First-principles data

When V2Te2O7F2 (P-1) is calculated with r2SCAN+U+rVV10, the field gradient Vzz (V) is 3.92 ×10²¹ V/m², the field gradient's asymmetry (V) is 0.37, the quadrupole coupling size (V) is 4.92 MHz, the highest NQR line (V) is 1.04 MHz, the field gradient Vzz (Te) is -48.5 ×10²¹ V/m² and the field gradient's asymmetry (Te) is 0.33.

We ran r2SCAN+rVV10 on RbAgMg2Br6 (C2/c) and found that its field gradient Vzz (Mg) is 0.55 ×10²¹ V/m², its field gradient's asymmetry (Mg) is 0.95, its quadrupole coupling size (Mg) is 2.63 MHz and its highest NQR line (Mg) is 0.701 MHz.

We ran DFT (r2SCAN) on MnCoPt6 (C2/m) and found that its field gradient Vzz (Mn) is -0.33 ×10²¹ V/m², its quadrupole coupling size (Mn) is 2.61 MHz, its highest NQR line (Mn) is 0.783 MHz, its field gradient Vzz (Co) is 5.70 ×10²¹ V/m² and its field gradient's asymmetry (Co) is 0.01.

We ran DFT (r2SCAN) on SrRhCu (C2/m) and found that its field gradient Vzz (Sr) is -7.69 ×10²¹ V/m², its field gradient's asymmetry (Sr) is 0.63, its quadrupole coupling size (Sr) is 56.7 MHz, its highest NQR line (Sr) is 9.14 MHz, its field gradient Vzz (Rh) is -3.13 ×10²¹ V/m² and its field gradient's asymmetry (Rh) is 0.62.

We ran r2SCAN+rVV10 on MnAuTe4 (C2/m) and found that its field gradient Vzz (Mn) is 1.47 ×10²¹ V/m², its field gradient's asymmetry (Mn) is 0.05, its quadrupole coupling size (Mn) is 11.7 MHz and its highest NQR line (Mn) is 3.51 MHz.

When BiInO3 (R-3) is calculated with DFT (r2SCAN), the field gradient Vzz (Bi) is -14.9 ×10²¹ V/m², the field gradient's asymmetry (Bi) is 0.00, the quadrupole coupling size (Bi) is 152 MHz, the highest NQR line (Bi) is 25.4 MHz, the field gradient Vzz (In) is 2.76 ×10²¹ V/m² and the field gradient's asymmetry (In) is 0.00.

We ran DFT (r2SCAN) on MgPd7Se2 (I4/mmm) and found that its field gradient Vzz (Mg) is -0.01 ×10²¹ V/m².

We ran r2SCAN+rVV10 on RbTaBr6 (F-43m) and found that its field gradient Vzz (Rb) is 0.00 ×10²¹ V/m², its field gradient Vzz (Ta) is 0.00 ×10²¹ V/m², its field gradient Vzz (Br) is 19.5 ×10²¹ V/m², its field gradient's asymmetry (Br) is 0.34, its quadrupole coupling size (Br) is 145 MHz and its highest NQR line (Br) is 74.0 MHz.

When HgCd2F6 (P42/mnm) is calculated with DFT (r2SCAN), the field gradient Vzz (Cd) is 5.80 ×10²¹ V/m² and the field gradient's asymmetry (Cd) is 0.20.

When SiS2 (Pna21) is calculated with DFT (r2SCAN), the field gradient Vzz (Si) is -0.70 ×10²¹ V/m² and the field gradient's asymmetry (Si) is 0.58.

When Rb3MgCd2Br9 (P-3m1) is calculated with r2SCAN+rVV10, the field gradient Vzz (Mg) is 0.034 ×10²¹ V/m², the field gradient's asymmetry (Mg) is 0.00, the quadrupole coupling size (Mg) is 0.165 MHz, the highest NQR line (Mg) is 0.050 MHz, the field gradient Vzz (Cd) is -0.11 ×10²¹ V/m² and the field gradient's asymmetry (Cd) is 0.00.

We ran DFT (r2SCAN) on YPtGeSi (Cmcm) and found that its field gradient Vzz (Si) is -2.60 ×10²¹ V/m² and its field gradient's asymmetry (Si) is 0.23.

We ran DFT (r2SCAN) on HfV2Pd9 (P4/mmm) and found that its field gradient Vzz (Hf) is -1.63 ×10²¹ V/m², its field gradient's asymmetry (Hf) is 0.00, its quadrupole coupling size (Hf) is 132 MHz and its highest NQR line (Hf) is 28.4 MHz.

We ran DFT (r2SCAN) on Zr2Ni3Zn9 (C2/c) and found that its field gradient Vzz (Zr) is -1.90 ×10²¹ V/m², its field gradient's asymmetry (Zr) is 0.78, its quadrupole coupling size (Zr) is 8.10 MHz and its highest NQR line (Zr) is 2.22 MHz.

We ran DFT (r2SCAN) on VRuB2 (Pmc21) and found that its field gradient Vzz (V) is 1.65 ×10²¹ V/m², its field gradient's asymmetry (V) is 0.66, its quadrupole coupling size (V) is 2.07 MHz, its highest NQR line (V) is 0.423 MHz, its field gradient Vzz (Ru) is 6.50 ×10²¹ V/m² and its field gradient's asymmetry (Ru) is 0.90.

We ran DFT (r2SCAN) on RaCaOsO6 (P312) and found that its field gradient Vzz (Ra) is -9.12 ×10²¹ V/m², its field gradient's asymmetry (Ra) is 0.00, its field gradient Vzz (Ca) is 1.90 ×10²¹ V/m², its field gradient's asymmetry (Ca) is 0.00, its quadrupole coupling size (Ca) is 1.88 MHz and its highest NQR line (Ca) is 0.402 MHz.

We ran DFT (r2SCAN) on Cd2GeAs4 (Pnma) and found that its field gradient Vzz (Cd) is 9.92 ×10²¹ V/m², its field gradient's asymmetry (Cd) is 0.20, its field gradient Vzz (Ge) is -1.40 ×10²¹ V/m², its field gradient's asymmetry (Ge) is 0.70, its quadrupole coupling size (Ge) is 6.62 MHz and its highest NQR line (Ge) is 1.06 MHz.

We ran DFT (r2SCAN) on Ca8PtIn2 (C2/m) and found that its field gradient Vzz (In) is -8.72 ×10²¹ V/m², its field gradient's asymmetry (In) is 0.41, its quadrupole coupling size (In) is 163 MHz and its highest NQR line (In) is 26.7 MHz.

When NaLiPaCl6 (P-31c) is calculated with r2SCAN+rVV10, the field gradient Vzz (Na) is 0.00 ×10²¹ V/m², the field gradient Vzz (Li) is -0.016 ×10²¹ V/m², the field gradient's asymmetry (Li) is 0.00, the quadrupole coupling size (Li) is 0.015 MHz, the highest NQR line (Li) is 0.008 MHz and the field gradient Vzz (Cl) is -3.53 ×10²¹ V/m².

We ran DFT (r2SCAN) on Sc7Sn3N2 (I4/mmm) and found that its field gradient Vzz (N) is 0.88 ×10²¹ V/m², its field gradient's asymmetry (N) is 0.00, its quadrupole coupling size (N) is 0.434 MHz and its highest NQR line (N) is 0.326 MHz.

We ran DFT (r2SCAN) on YInGe (Cmcm) and found that its field gradient Vzz (Y) is 1.36 ×10²¹ V/m², its field gradient's asymmetry (Y) is 0.89, its field gradient Vzz (In) is -10.7 ×10²¹ V/m², its field gradient's asymmetry (In) is 0.44, its quadrupole coupling size (In) is 199 MHz and its highest NQR line (In) is 32.6 MHz.

When YPtCu (P-6m2) is calculated with DFT (r2SCAN), the field gradient Vzz (Y) is -3.37 ×10²¹ V/m², the field gradient's asymmetry (Y) is 0.00, the field gradient Vzz (Cu) is 7.00 ×10²¹ V/m², the field gradient's asymmetry (Cu) is 0.00, the quadrupole coupling size (Cu) is 37.2 MHz and the highest NQR line (Cu) is 18.6 MHz.

When SrCa7Mn5Ti3O24 (Cm) is calculated with r2SCAN+U, the field gradient Vzz (Sr) is -4.21 ×10²¹ V/m², the field gradient's asymmetry (Sr) is 0.91, the quadrupole coupling size (Sr) is 31.0 MHz and the highest NQR line (Sr) is 4.80 MHz.

We ran DFT (r2SCAN) on BaIn (I4/mmm) and found that its field gradient Vzz (In) is 0.50 ×10²¹ V/m², its field gradient's asymmetry (In) is 0.32, its quadrupole coupling size (In) is 9.28 MHz and its highest NQR line (In) is 1.53 MHz.